Calculations on defect chalcopyrite CdAl2S4 (I-4) with DFT-r2SCAN yield a mass per unit volume of 3.07 g/cm3, a decomposition energy (negative if stable) of -42 meV per atom and an E$_{coh}$ of 4.03 eV atom⁻¹. As measured, it has a density of 3.062 g/cm³ (tetragonal, calculated from X-ray cell).